DFT results

| Formula | Method | Static index of refraction (electronic only) | High-frequency dielectric constant | RI at 589 nm | Reciprocal dispersive power | E_onset (direct absorption, α = 1/μm) [eV] | Calculated absorption onset relative to the band gap [eV] |
|---|---|---|---|---|---|---|---|
| normal spinel magnesium orthostannate | r²SCAN shifted to the HSE06 gap | 1.83 | 3.34 | 1.87 | 27 | 3.78 | 0.00 |